Calculated properties

VP–3C-SiC(100) interface by DFT (r2SCAN) => interface energy E_int 2.15 J m⁻²
Ba2GeSe4 in Ama2, -2.4% biaxial strain in the (001) plane by DFT (r2SCAN) => frequency of the lowest Γ-point optical mode (negative values denote imaginary frequencies) 32.81 cm-1, average high-frequency dielectric constant 5.402, n_∞ (orientational average) 2.324
melt-quenched amorphous Si0.69Y0.31Ox by DFT (r2SCAN) (remark: a learned potential made the glass) => total dielectric constant (electronic + ionic) 7.810
monoclinic YAgMo2O8 in C2/m by DFT (r2SCAN) => n(Ag 4d) per atom summed over filled states 9.9, centre of gravity of the occupied Ag 4d states with respect to the top of the valence band -1.27 eV, n(Y 4d) per atom summed over filled states 1.1, centre of gravity of the occupied Y 4d states with respect to the top of the valence band -3.78 eV, n(Mo 4d) per atom summed over filled states 3.4, centre of gravity of the occupied Mo 4d states with respect to the top of the valence band -4.74 eV
hexagonal Y6AuBi2 in P-62m by r2SCAN+rVV10 => product of resistivity and electron mean free path along the least favourable axis 75.4 ×10⁻¹⁶ Ω m², current spin polarisation P 74 %
CdTe–Cd0.9375Zn0.0625Te heterointerface, (001) orientation, at the in-plane lattice constant of Cd0.9375Mg0.0625Te by HSE06 with spin–orbit coupling => conduction band discontinuity ΔE_c (positive if higher in Cd0.9375Zn0.0625Te) 0.0156 eV, valence band discontinuity ΔE_v (positive if higher in CdTe) -0.0109 eV, calculated band gap E_g of CdTe 1.27 eV, calculated band gap E_g of Cd0.9375Zn0.0625Te 1.27 eV
MoAu2 in Cmcm by revTPSS => density of electronic states g(E) within roughly 0.2 eV on either side of the Fermi level 0.869 states/eV per atom
KCl(110) on CaSb2O6(11-20) by r2SCAN+rVV10 => separation work 0.586 J m⁻², minimum interfacial distance 2.47 Å, dipole potential step across the interface -1.79 eV
tetragonal MnRuSe2 in P-4m2, for T = 600 K by r2SCAN+rVV10 => cubic anharmonicity of the forces at classical thermal amplitudes as a percentage of the harmonic term 28, 100 × τ_4ph⁻¹/τ_total⁻¹ for heat-carrying modes 13, percentage of κ_lat carried by phonon coherences 2
BaNiSn in C2/m by DFT (r2SCAN) => elastic stiffness constant C44 23.2 GPa, elastic stiffness constant C55 15.1 GPa, elastic stiffness constant C66 25.5 GPa, elastic stiffness constant C15 12.1 GPa, elastic stiffness constant C25 8.1 GPa, elastic stiffness constant C35 -2.8 GPa
NaYSiO4 in Pnma by DFT (r2SCAN) => formation enthalpy -3.2 eV atom⁻¹
C7H5Cl6OSb in P21/m, 121Sb Mössbauer spectrum by r2SCAN+rVV10 => Sb IS vs. InSb 4.72 mm/s, nuclear quadrupole coupling constant of antimony -5.46 mm/s, principal component of the electric field gradient at the antimony site 12.4 ×10²¹ V/m², antimony electric field gradient (EFG) asymmetry parameter 0.01
triclinic SnMoO4F2 in P-1 by r2SCAN+rVV10 => formation enthalpy -2.2 eV atom⁻¹
Na2Mn2PaTe6 in C2/m by hybrid DFT (HSE06) => calculated bandgap energy 0.0 eV
tetragonal WPt2Cu in P4/mmm, (100) biaxial strain, ε = -0.75% by hybrid DFT (HSE06) => frequency of the lowest Γ-point optical mode (negative values denote imaginary frequencies) 105.8 cm-1
KPuO2 in P63/mmc by DFT (r2SCAN) => unsigned on-site spin magnetic moment (Pu, w/ SOC) 4.23 Bohr magnetons, total spin moment M_spin with spin–orbit coupling (SOC) 4.85 μB per formula unit
rhombohedral CsLaO2 in R-3m by DFT (r2SCAN) => formation enthalpy -2.8 eV atom⁻¹
AuAlSnSe4 in C2, C2 order by DFT (r2SCAN) => electron effective mass 0.19 m_e
monoclinic AgSnGeO5 in C2/c by r2SCAN shifted to the HSE06 gap => long-wavelength refractive index 2.13, high-frequency dielectric constant 4.54, n(589 nm) 2.53, long-wavelength refractive-index anisotropy 0.378, Δn(589 nm) 0.866, photon energy hν at the 1 per micron onset of direct absorption 2.27 eV
monoclinic Tl2PbHfSe4 in C2/c by r2SCAN+rVV10 => principal component of the electric field gradient at the thallium site 5.70 ×10²¹ V/m², thallium electric field gradient (EFG) asymmetry parameter 0.97, principal component of the electric field gradient at the lead site 3.50 ×10²¹ V/m², lead electric field gradient (EFG) asymmetry parameter 0.78, principal component of the electric field gradient at the hafnium site 1.48 ×10²¹ V/m², hafnium electric field gradient (EFG) asymmetry parameter 0.97
hexagonal Ga2S3 in P6_1 by PET-OMat-S (machine-learned potential) => formation enthalpy -0.7 eV atom⁻¹; vs measured: Ga2S3 (Cc): formation enthalpy -122.8 kcal/mol (298 K)
trigonal HfZr2Fe5Co in P-3m1 by DFT (r2SCAN) => formation enthalpy -0.2 eV atom⁻¹
tetragonal Sr11Ir4O24 in I4_1/a by DFT (r2SCAN) => Sr-projected mean phonon frequency 130 cm-1, Ir-projected mean phonon frequency 196 cm-1, O-projected mean phonon frequency 391 cm-1
orthorhombic CaNiGe2 in Cmcm by DFT (r2SCAN) => calculated bandgap energy 0.0 eV